Within r²SCAN, Rh4Si3P (space group Pm, monoclinic) is found to have an average interband contribution to Im(ε) in the 800–2500 nm range of 6.3.
Within r²SCAN, GaRhHfSc (space group P4mm, tetragonal) is found to have an average interband contribution to Im(ε) in the 800–2500 nm range of 30.